Calculated properties

When InAl5As3Bi3 (P3m1) is calculated with PET-OMAD-S (machine-learned potential), the lowest q = 0 optical phonon frequency ν_opt (minus sign if imaginary) is 25.35 cm⁻¹, the average lattice thermal conductivity at 300 K is 6.765 W/(m·K), the in-plane (⊥ c) lattice thermal conductivity at 300 K is 7.669 W/(m·K), the lattice contribution to the c-axis thermal conductivity at 300 K is 4.955 W/(m·K) and the mean phonon thermal conductivity κph at 300 K, excluding phonon-isotope scattering is 6.766 W/(m·K).

We ran DD-RSH-CAM on interstitial P in zinc-blende GaAs (F-43m) and found that its charge-state transition level (-1/0) referenced to the VBM is 1.03 eV and its charge-state transition level (-1/0) under the CBM is 0.50 eV.

We ran DFT-r2SCAN on hexagonal ScTaN2 (P6_3/mmc, no. 194) and found that its shear modulus G is 212 GPa and its E is 512 GPa.

We ran r²SCAN with spin–orbit coupling on orthorhombic LiB6C (Amm2, no. 38) and found that its spin-orbit-induced spin splitting in the valence band is 0.00 meV and its spin splitting of the conduction band is 0.00 meV.

When hexagonal GdBrF (P6_3mc, no. 186) is calculated with DFT-HSE06, the calculated band-gap energy is 1.55 eV.

We ran DFT-r2SCAN on tetragonal Mn2Fe4Ga2C (P4/mmm, no. 123) and found that its Vzz at the Mn nucleus is -8.45 ×10²¹ V/m², its manganese electric field gradient (EFG) asymmetry parameter is 0.14, its Mn quadrupolar coupling magnitude is 67.4 MHz, its highest ν_NQR(Mn) is 20.1 MHz, its Vzz at the Ga nucleus is 0.68 ×10²¹ V/m² and its gallium electric field gradient (EFG) asymmetry parameter is 0.00.

When monoclinic W7Cu (C2/m, no. 12) is calculated with DFT-HSE06, the formation energy from the elements is 0.22 eV atom⁻¹.

We ran DFT-r2SCAN on orthorhombic potassium gallium hydride (KGaH4) (Pnma, no. 62) (remark: without LO-TO splitting) and found that its highest-frequency Γ mode without LO–TO splitting is 1900 cm⁻¹.

We ran DD-RSH-CAM on Se vacancy in Y3CuGeSe7 (P63) (site 6c at 0.09 0.57 0.75) (remark: further charges may be stable) and found that its charge-state transition level (0/+2) referenced to the VBM is 0.91 eV and its charge-state transition level (0/+2) under the CBM is 1.41 eV.

We ran DFT-HSE06 on rhombohedral Ba2PrSbO6 (R-3, no. 148) and found that its high-frequency dielectric constant is 3.85, its refractive index n is 1.96, its n_max − n_min is 0.017, its reflectivity below the band gap is 0.105 and its αe is 18.6 Å³ per formula unit.

When cubic Cu3SbSe4 (P-43m, no. 215) is calculated with DFT-r2SCAN, the Cu–Se nearest-neighbor distance is 2.40 Å and the Sb–Se nearest-neighbor distance is 2.62 Å.

When monoclinic ZrMnP (P2_1/m, no. 11) is calculated with DFT-r2SCAN, the PDOS(EF) of zirconium 4d orbitals per eV per atom of Zr is 0.56, the PDOS(EF) of manganese 3d orbitals per eV per atom of Mn is 0.63 and the PDOS(EF) of phosphorus 3p orbitals per eV per atom of P is 0.068.

We ran DFT-r2SCAN on orthorhombic ScNb3Ru4 (Pmmm, no. 47) and found that its interband ε2 averaged over 800–2500 nm is 35.

We ran r²SCAN+rVV10 on TlGdS2 (R-3m) and found that its mean Gd spin moment together with the spin it induces in its surroundings is 7 Bohr magnetons.

We ran DFT-PBEsol on tetragonal NiAu2Zn3 (P4/mmm, no. 123) and found that its lowest q = 0 optical phonon frequency ν_opt (minus sign if imaginary) is 55.13 cm⁻¹, its phonon-limited in-plane resistivity ρab at 300 K is 8.260 μΩ cm, its c-axis ρe-ph at 300 K is 9.209 μΩ cm, its electron-phonon coupling constant λ is 0.415 and its mean free path le of conduction electrons at 300 K is 11.30 nm.

We ran r²SCAN+rVV10 on trigonal HfNbSe2Te2 (P3m1, no. 156) and found that its electronic DOS in a window of about ±0.4 eV centered on the Fermi energy is 0.428 states/eV per atom, its G_VRH is 23.45 GPa, its isotropic Young's modulus in the Voigt–Reuss–Hill (VRH) scheme is 56.92 GPa, its C11 is 101.3 GPa, its C12 is 19.88 GPa and its C13 is 11.57 GPa.

We ran DFT-PBEsol on a tetragonal RhCo(101) slab (I4_1/amd, no. 141) (13.0 Å slab) and found that its total magnetic moment per atom is 1.00 Bohr magnetons per atom.

When a random substitutional alloy of Ta5Si1.5Ga1.5 (I4/mcm, no. 140) is calculated with DFT-r2SCAN, the average nearest-neighbor distance d(Ta–Si) is 2.68 Å, the average nearest-neighbor distance d(Ta–Ga) is 2.71 Å, the mean nearest-neighbour Si–Si distance is 2.42 Å, the average nearest-neighbor distance d(Si–Ga) is 2.44 Å and the mean nearest-neighbour Ga–Ga distance is 2.46 Å.

We ran r²SCAN+rVV10 on Sr3As4(010) (Fdd2) covered by Cr5B3(112) (I4/mcm) (remark: this method failed a lab check: work of separation) and found that its work of separation W_sep is 2.81 J/m².

When Ca2LaAgSe4 (Cmmm) is calculated with DFT-PBEsol, the formation energy from the elements is -1.60 eV atom⁻¹.

When cubic MgHfIrPd (F-43m, no. 216) is calculated with DFT-r2SCAN, the electronic density of states N(EF) with SO coupling is 0.47 per eV per atom.

When Ba vacancy in BaSi6ON8 (Imm2) is calculated with r²SCAN with HSE06 band edges, the emission bandwidth at 300 K for electron capture by a center of charge -1 is 0.70 eV.

We ran DFT-r2SCAN on tetragonal MgZr2Ga9 (P4/mmm, no. 123) and found that its ε″ (interband, 0.5 eV) is 133, its ε″ (interband, 0.75 eV) is 57, its ε″ (interband, 1 eV) is 44, its ε″ (interband, 1.25 eV) is 39, its ε″ (interband, 1.5 eV) is 34 and its ε″ (interband, 2 eV) is 30.

We ran DFT-r2SCAN on CaMnNiAs2 (I-4m2) and found that its spectral reflectance R(λ) at 450 nm is 40 %, its spectral reflectance R(λ) at 550 nm is 37 %, its spectral reflectance R(λ) at 633 nm is 42 % and its spectral reflectance R(λ) at 650 nm is 43 %.